B3LYP run on cubic CeO2 finished: highest phonon frequency as q → 0 including the nonanalytic term = 561 cm⁻¹, ωLO(q → 0) = 561 cm⁻¹ [experiment: zone-centre LO phonon = 585 cm⁻¹ (F1u mode)]
PBEsol, harmonic, on the crystal relaxed again in that run on orthoferrite YFeO3 finished: highest phonon frequency as q → 0 including the nonanalytic term = 558 cm⁻¹